* Ni4O(PO4)2 (P21/c, #14): r2SCAN+U conventional cell volume 627.0 Å³, number of atoms in the cell 60, volume per atom 10.45 Å³
* epsilon-In2S3: PET-OMAD-S (machine-learned potential) unit-cell volume (hexagonal axes) 659.5 Å³, number of formula units Z 6
* Hf6Zr2C (R3m, #160): DFT (r2SCAN) unit cell volume (hexagonal axes, Z = 6) 1112 Å³
* Ta2C (P-31m, #162): SOGGA11 conventional cell volume (9 atoms) 127.7 Å³
* lanarkite (Pb2SO5): SevenNet-l3i5 (machine-learned potential) conventional cell volume 529.1 Å³, number of formula units Z 4
* Rb2HgSnTe4 (I-42m, #121): DFT (r2SCAN) unit cell volume 738.5 Å³, number of atoms in the cell 16
* LiP (P3221): r2SCAN+D4 cell volume V (6 atoms) 96.06 Å³
* Nb2Ta2CN3 (Cmmm, #65): PET-MAD-S 1.6 (machine-learned potential) unit cell volume 175.0 Å³, number of atoms in the cell 16
* In2TaO5 (C2/c, #15): DFT (r2SCAN) unit-cell volume 876.8 Å³, number of formula units Z 8
* HgPbSTe (R3m, #160): DFT (PBEsol) volume of the unit cell (hexagonal axes) 372.9 Å³, number of atoms in the cell 12, volume per atom 31.07 Å³
* HgCrTeO6 (C2/c, #15): DFT (r2SCAN) volume of the unit cell (36 atoms) 467.6 Å³
* CuTaF6 (I4/m, #87): DFT (r2SCAN) volume of the conventional unit cell 258.2 Å³, number of atoms in the cell 16